DFT results

r²SCAN run on Sr3Sc4O9 [R3], interstitial He finished: single-atom helium binding energy in the host = -0.63 eV, ΔV_rel(He_i) = 3.0 Å^3, net cell magnetic moment change ΔM for one added He atom = 0.00 μB